r²SCAN+rVV10 predicts that Ge0.31Sb0.37Te0.27Se0.05 glass (remark: a learned potential made the glass) has a specific mass of 5.71 g/cm³.